CsTeSe3 [P21/c], H_i, growth conditions most conducive to defect formation; r2SCAN+rVV10 with HSE06 band edges (remark: further charges may be stable); defect formation energy E^f for a mid-gap Fermi level 1.07 eV